Q: What does DFT (r2SCAN) give for Ag2CdI4 in I-42m?
A: The volume of the conventional unit cell (14 atoms) is 539.0 Å³ and the volume per atom is 38.50 Å³.

Task: estimate the DFT (r2SCAN) result for WCo5Ir2B2 in C2/m.
Answer: volume of the conventional unit cell 217.2 Å³ and number of atoms in the cell 20

Q: What does PET-OMat-S (machine-learned potential) give for γ-HFeO₂ in Cmcm (remark: not the ground state; doubtful: the cell's symmetry or starting geometry may have kept it from a lower structure)?
A: The volume of the conventional unit cell is 145.8 Å³ and the number of atoms in the cell is 16.

Task: estimate the DFT (r2SCAN) result for Rb2Li2RhO4 in C2/m.
Answer: volume of the conventional unit cell (Z = 2) 230.2 Å³ and volume per atom 12.79 Å³

Task: estimate the BEEF-vdW result for chalcopyrite CdGeP₂ in I-42d.
Answer: volume of the conventional unit cell (Z = 4) 374.6 Å³

Task: estimate the DFT (r2SCAN) result for LaHgGe in C2/m.
Answer: volume of the conventional unit cell 311.5 Å³ and number of atoms in the cell 12

Task: estimate the MACE-MPA-0 (machine-learned potential) result for N5 Nb2 Ti3 in R-3m.
Answer: volume of the conventional unit cell (hexagonal axes) 301.7 Å³ and number of formula units Z 3

Task: estimate the DFT (r2SCAN) result for Cu2 Mg1 Y1 in Fm-3m.
Answer: volume of the conventional unit cell 289.9 Å³, number of formula units Z 4 and volume per atom 18.12 Å³

Q: What does DFT (r2SCAN) give for Ti8MnB18 in R-3m?
A: The volume of the conventional unit cell (hexagonal axes) is 687.7 Å³ and the number of atoms in the cell is 81.

Q: What does rev-vdW-DF2 give for Sb4Se3Te3 in C2/m?
A: The volume of the conventional unit cell is 606.3 Å³ and the number of formula units Z is 2.

Q: What does r²SCAN+rVV10 give for Br6 Cs2 Sn1 Sr1 in I4/m?
A: The volume of the conventional unit cell is 781.6 Å³, the number of formula units Z is 2 and the volume per atom is 39.08 Å³.

Task: estimate the PET-OMat-S (machine-learned potential) result for Mg1 O3 Zn2 in Cm.
Answer: volume of the conventional unit cell (24 atoms) 296.3 Å³

Task: estimate the r²SCAN+rVV10 result for Co1 Ni1 Si2 Ta2 in R-3m.
Answer: volume of the conventional unit cell (hexagonal axes) 272.1 Å³ and number of formula units Z 3

Q: What does r²SCAN+rVV10 give for LaCuTeS in P21/c?
A: The volume of the conventional unit cell (16 atoms) is 373.6 Å³.

Q: What does DFT (r2SCAN) give for Nb1 Pt6 Ti5 in Cmmm?
A: The volume of the conventional unit cell is 371.3 Å³, the number of atoms in the cell is 24 and the volume per atom is 15.47 Å³.

Task: estimate the rSCAN result for B1 Ga3 P4 in P-4m2.
Answer: volume of the conventional unit cell 143.0 Å³ and number of formula units Z 1